crystal, symmetry, method, result
AuC4Rh5, C2/m, r2SCAN meta-GGA, mass density 10.25 g cm⁻³; formation energy ΔEcp relative to the most competing phases 109 meV/atom; cohesive energy of the solid 6.00 eV per atom; Fermi-level density of states 0.67 per eV per atom
Al5Y4Zr, P4/mmm, r2SCAN meta-GGA, lightness (L*) 82; CIE a* 0.00; colour coordinate b* 3; C*ab 3